crystal; space group; system; method; min. optical phonon freq. at Γ (imag. as negative) [cm⁻¹]
MoN₂; Fd3̄m; -; DFT (r2SCAN); 52.06
Cd5HgSe4Te2; P3m1; +3% uniaxial strain along [11-20]; MACE-MPA-0+D3(BJ) (machine-learned potential); 15.77
beta-GaS; P63/mmc; +2% uniaxial strain along [11-20]; r2SCAN+D3(BJ); 21.22
AlMo₂Ru; Ama2; -; PET-MAD-S 1.6 (machine-learned potential); 121.2
HfNiRhIn; F-43m; on the lattice of HfRuRhIn; hybrid DFT (HSE06); 106.6
InTi₂; Cmcm; -0.75% biaxial strain in the (001) plane; PET-OMat-S (machine-learned potential); 21.01
AuCaAs; P6̄m2; -; DFT (r2SCAN); 29.04
ordered In₀.₂Ga₀.₆Al₀.₂N; R3m; -1.6% biaxial strain in the (0001) plane; hybrid DFT (HSE06); 69.46
MnPtNi2; P4/mmm; -; DFT (LDA); 163.1
ScSbSe; P4/nmm; -; SOGGA; 48.45
Al₃AgZr₂; R3̄m; -; PET-OMat-S (machine-learned potential); 110.7
InAgZr₂; P4/mmm; -; PET-MAD-S 1.6 (machine-learned potential); 87.49
MgCaGe; P6₃/mmc; -; DFT (r2SCAN); -85.86
Cr₄VTi; F4̄3m; -; DFT (PBEsol); 227.6
Ag5Al; P4/mmm; at 1.5 GPa; DFT (PBEsol); 60.03
Ru₃TaGe₂; P4/mmm; -1.6% uniaxial strain along [001]; PET-OMat-S (machine-learned potential); 59.74